Computed values

With r2SCAN, we obtain for NbMnPt₂ (P4/mmm) an interband ε2 (0.5 eV) of 18, an interband ε2 (0.75 eV) of 20, an interband ε2 (1 eV) of 20, an interband ε2 (1.25 eV) of 32, an interband ε2 (1.5 eV) of 36 and an interband ε2 (2 eV) of 37. Calculations on C₃₂H₃₆Br₂N₄ (P1̄) with r²SCAN+rVV10 yield a field gradient Vzz (Br) of 74.8 ×10²¹ V/m², a field gradient's asymmetry (Br) of 0.08, a quadrupole coupling size (Br) of 558 MHz and a highest NQR line (Br) of 279 MHz.